Calculated properties

Compound	Space group	Case	Functional	Remark	Result
Tl2NiMnO6	P21/c, No. 14	-	r²SCAN+U	-	shear modulus 77 GPa; Young's modulus 203 GPa
Tc2RuC	P-6m2	-	r²SCAN with the coupling to phonons	-	Sommerfeld coefficient γ in r2SCAN 6.89 mJ/(mol K²)
Sr3NbSb3O	Pnma	-	an independent-particle absorption spectrum (r²SCAN+rVV10, shifted to HSE06's gap)	-	limiting solar efficiency of a film 100 nm thick 25.1 %; birefringence at 589 nm 0.764; refractive index at 589 nm 3.48; calculated height of the onset of absorption above the band gap 0.15 eV
sodium lutetium tungstate (NaLuW2O8)	I-4m2, No. 119	-	HSE06	-	calculated least direct gap 5.60 eV
Ti2AlN	P63/mmc	-	MACE-MPA-0 (machine-learned potential)	-	volume 13 Å³/atom
LiPd2Tl	I4/mmm	-	r2SCAN	-	calculated band gap 0.0 eV
CsGdPt6B2	P6/mmm, No. 191	-	r2SCAN	-	density 11.13 g/cm³; cohesive energy 5.67 eV/atom; states at Fermi level 0.24 per eV per atom
TlY2GaS4	R-3m, No. 166	-	r2SCAN	-	formation energy -1.6 eV/atom
MnNbBr6	R-3	-	r²SCAN+U+rVV10	-	volume 27 Å³/atom
ordered Zn0.5Cd0.5Te	P-4m2, No. 115	-	PBEsol	-	calculated band gap 0.8 eV
NaPbBi2	P4/mmm, No. 123	-	r²SCAN+rVV10	-	magnetic moment 0.0 μB/atom
MoSeTe	P63mc, No. 186	sheet, number of layers: 1	rev-vdW-DF2	-	cleavage energy 0.4 J/m2
W2IrPt	Pmm2, No. 25	-	PET-OMAD-S (machine-learned potential)	-	formation energy -0.3 eV/atom
Hf2NbCN2	P-3m1, No. 164	-	PET-OMat-S (machine-learned potential)	-	bulk modulus 255 GPa
ZrMoN2	P-6m2, No. 187	-	PET-OMat-S (machine-learned potential)	-	shear modulus (Hill average) 116.5 GPa; Young's modulus (Hill average) 304.9 GPa; elastic constant C11 411.1 GPa; elastic constant C12 180.6 GPa; elastic constant C13 192.8 GPa; elastic constant C33 431.0 GPa
CaHfSiO5	C2/c, No. 15	-	r2SCAN	without LO-TO splitting	highest zone-center phonon 982 cm-1